Crystal & Theory & Remark & Result \\
\hline
Fm-3m Co2FeAl(111) on Fm-3m CaF2(111) & r2SCAN+rVV10 & this method failed a lab check: work of separation & work of separation 1.21 J/m^2 \\
I41/amd Sn(100) on C2/m Ti8Se3(20-1) & r2SCAN+rVV10 & - & work of separation 3.00 J/m^2; d$_{min}$ (film–substrate) 2.81 Å; work function of Sn minus that of Ti$_{8}$Se$_{3}$ 0.424 eV \\